First-principles data

Within r²SCAN, ReDyB₄ in Pbam, orthorhombic is found to have a real permittivity ε′ at 633 nm of 8.0 and an imaginary permittivity ε″ at 633 nm of 16.